At the r2SCAN meta-GGA level, NiGd3Si2 [No. 62] shows a cell volume V (24 atoms) of 537.6 Å³.

According to WC, InPd [No. 194] has a cell volume V of 81.11 Å³ and a number of formula units Z of 2.

At the r2SCAN meta-GGA level, ordered SnTe1.5Se0.5 [No. 166] shows a cell volume V (hexagonal axes, 36 atoms) of 1165 Å³ and a volume per atom of 32.37 Å³.

According to r2SCAN meta-GGA, Pt2PdCo2 [No. 123] has a cell volume V of 274.8 Å³ and a number of atoms in the cell of 20.

At the vdW-DF-cx level, GeMoO2 [No. 64] shows a cell volume V of 419.2 Å³ and a number of formula units Z of 8.

At the r2SCAN meta-GGA level, MnCaGe [No. 38] shows a cell volume V (18 atoms) of 393.5 Å³ and a volume per atom of 21.86 Å³.

At the GGA-PBEsol level, TaNb2Co2Al7 [Cm] shows a cell volume V of 353.8 Å³ and a number of formula units Z of 2.

According to r2SCAN meta-GGA, Rh4Ge3Si [No. 6] has a cell volume V of 117.8 Å³ and a number of formula units Z of 1.

According to r2SCAN+rVV10, SnRaS3 [No. 194] has a cell volume V (Z = 2) of 263.7 Å³.

At the PBE+U level, CrCu2NaF7 [No. 15] shows a cell volume V (Z = 4) of 570.2 Å³ and a volume per atom of 12.96 Å³.

At the r2SCAN meta-GGA level, AlPt8 [No. 139] shows a cell volume V (18 atoms) of 270.5 Å³.

According to GFN1-xTB (tight binding), ε-Ti2N [No. 136] has a cell volume V of 73.94 Å³ and a number of atoms in the cell of 6.

At the HSE06 hybrid DFT level, MnIrSi2 [C2/m] shows a cell volume V (8 atoms) of 93.71 Å³.

At the rSCAN level, InGaAl2N4 [R3m] shows a cell volume V (hexagonal axes) of 284.8 Å³ and a number of atoms in the cell of 24.

According to GGA-PBEsol, Sr2MnNiO6 [P4/mmm] has a cell volume V (Z = 1) of 107.7 Å³.

At the GGA-PBE level, Ti6BSi2 [No. 189] shows a cell volume V of 132.3 Å³, a number of formula units Z of 1 and a volume per atom of 14.70 Å³.